| Formula | System | Method | Hole conductivity effective mass (directional harmonic mean) [m₀] | E$_{strain}$ [meV/atom] | Average in-plane stress σ$_{2D}$ (+ tensile, − compressive) [N/m] |
|---|---|---|---|---|---|
| Hf$_2$SnS$_3$Se$_3$ | sheet, isotropic in-plane strain of -1.5% | PBE | 0.228 | 4.866 | -1.300 |